Simulation summary

Q: What does GGA-PBEsol give for Ca$_6$CoNiTi$_2$O$_{12}$ (R32)?
A: The unit cell volume (hexagonal axes) is 770.8 Å³, the number of formula units Z is 3 and the volume per atom is 11.68 Å³.

Task: estimate the rev-vdW-DF2 result for TlHSe (P$\bar{1}$).
Answer: unit cell volume 160.5 Å³ and number of atoms in the cell 6

Task: estimate the PET-OMat-S (machine-learned potential) result for BaSrZn2Sn2 (P-3m1).
Answer: unit cell volume 182.6 Å³ and number of formula units Z 1

Q: What does optPBE-vdW give for intermetallic WMo$_2$Cr (Imm2)?
A: The unit cell volume is 119.9 Å³, the number of atoms in the cell is 8 and the volume per atom is 14.99 Å³.